DFT results

CuGeSe7Y3 in P6_3, #173, electrons in the conduction band by r2SCAN + SOC -> Seebeck coefficient at 600 K (doping 1e+18 per cm³) -566 μV/K, Seebeck coefficient at 600 K (doping 1e+19 per cm³) -369 μV/K, Seebeck coefficient at 600 K (doping 1e+20 per cm³) -186 μV/K, Seebeck coefficient at 600 K (doping 1e+21 per cm³) -48 μV/K